DFT results

ErCoAuB2 (I-4m2, tetragonal) by PBE (remark: another spin order may be lower) => total magnetic moment per formula unit 2.49 μB
FeCo6Pt (P4/mmm) by PBE (remark: another spin order may be lower) => total magnetic moment per formula unit 12.81 μB
Ni3Fe (I4/mmm, tetragonal) by r2SCAN => total magnetic moment per formula unit 5.09 μB
stannite Cu2CdSiTe4 by r2SCAN+rVV10 => total magnetic moment per formula unit 0.00 μB
La3TeS2 (P-3m1, trigonal) by PBEsol => total magnetic moment per formula unit 0.00 μB
Co2PtSiGe (Amm2, orthorhombic) by r2SCAN => total magnetic moment per formula unit 0.00 μB
Fe3ZnGe2 (P6/mmm, hexagonal) by r2SCAN => total magnetic moment per formula unit 0.00 μB
Gd2Zn17 (P63/mmc, hexagonal) by r2SCAN => total magnetic moment per formula unit 0.27 μB
Mg2CoO3 (Immm, orthorhombic) by r2SCAN => total magnetic moment per formula unit 0.00 μB
Fe4CoB2P (I4/mcm) by r2SCAN => total magnetic moment per formula unit 9.40 μB
PrSCl (P4/nmm, tetragonal) by WC (remark: another spin order may be lower) => total magnetic moment per formula unit 2.00 μB
Ag5(HF2)2F8 (C2/m, monoclinic) by r2SCAN (remark: the magnetic order is undecided) => total magnetic moment per formula unit 1.00 μB
V4O5F7 (P1, triclinic) by r2SCAN+rVV10 (remark: the magnetic order is undecided) => total magnetic moment per formula unit 3.00 μB
MgIn2S4 (R-3m, rhombohedral) by rev-vdW-DF2 => total magnetic moment per formula unit 0.00 μB
ZrCo2Ga Heusler alloy by LDA (remark: other calculations of this phase find no net moment) => total magnetic moment per formula unit 0.78 μB
AgFeO3 (Pm-3m, cubic) by r2SCAN => total magnetic moment per formula unit 4.34 μB
Mg2Cd2TeSe3 (Cm, monoclinic) by r2SCAN+rVV10 => total magnetic moment per formula unit 0.00 μB
CsAlF4 (I41/a, tetragonal) by r2SCAN => total magnetic moment per formula unit 0.00 μB
Sc3GeTe (P4/nmm) by r2SCAN => total magnetic moment per formula unit 0.00 μB
FeNiAl2 (P4/mmm, tetragonal) by r2SCAN => total magnetic moment per formula unit 0.00 μB
Ni6CoPt (P-6m2) by PBEsol+SOC => total magnetic moment per formula unit 5.81 μB
Sr3InCrO6 (R-3c, rhombohedral) by r2SCAN => total magnetic moment per formula unit 0.00 μB
Cs4K2CuSi2O8 (P42/mnm, tetragonal) by r2SCAN => total magnetic moment per formula unit 1.00 μB
HfZr2N4 (I-42d, tetragonal) by r2SCAN => total magnetic moment per formula unit 0.00 μB